Simulation summary

HSE predicts that Li₄SrAs₂ (space group R3̄m, no. 166) has a unit-cell volume (hexagonal axes, 21 atoms) of 400.9 Å³.
HSE gives GaAl₄N₂P₃ (space group I4̄m2, no. 119) a unit-cell volume (20 atoms) of 314.5 Å³.
r²SCAN predicts that cubic K₂LiAlH₆ has a unit-cell volume (Z = 4) of 466.3 Å³.
DFT-LDA gives LiAsI₄ (space group C2/m, no. 12) a unit-cell volume of 369.5 Å³ and a number of atoms in the cell of 12.
r²SCAN predicts that Hf2Ni3Al5 (space group Cmc21) has a unit-cell volume of 594.0 Å³ and a number of formula units Z of 4.
r²SCAN predicts that CsCo2TaSe6 (space group P-31m) has a unit-cell volume (10 atoms) of 280.2 Å³ and a volume per atom of 28.02 Å³.
r2SCAN+rVV10 gives Ag₃ZrNbS₅ (space group Cm, no. 8) a unit-cell volume (Z = 4) of 804.4 Å³ and a volume per atom of 20.11 Å³.
PET-OMat-S (machine-learned potential) gives K2NaCl3 (space group I4/mmm) a unit-cell volume (12 atoms) of 356.2 Å³ and a volume per atom of 29.68 Å³.
GGA-PBEsol predicts that Be₂SnSiP₄ (space group I4̄, no. 82) has a unit-cell volume of 287.1 Å³, a number of formula units Z of 2 and a volume per atom of 17.95 Å³.
rVV10 gives HfPt₃S₆Se₂ (space group P3m1, no. 156) a unit-cell volume of 250.7 Å³ and a number of atoms in the cell of 12.
MACE-MPA-0 (machine-learned potential) predicts that LaCrCl2F4 (space group I4/mmm) has a unit-cell volume (Z = 2) of 382.2 Å³.
GGA-PBEsol predicts that CsRbAuAs (space group Ama2, no. 40) has a unit-cell volume (16 atoms) of 537.4 Å³.
GGA-PBEsol predicts that AuRhS₂ (space group R3̄m, no. 166) has a unit-cell volume (hexagonal axes, 12 atoms) of 222.1 Å³.
DFT-LDA predicts that wurtzite HgSe (space group P63mc) has a unit-cell volume of 112.8 Å³, a number of formula units Z of 2 and a volume per atom of 28.20 Å³.
r²SCAN predicts that Hf₂NbC₂N (space group I4mm, no. 107) has a unit-cell volume of 141.5 Å³ and a number of atoms in the cell of 12.
HSE predicts that TlLaO3 (space group Pnma) has a unit-cell volume (Z = 4) of 300.6 Å³.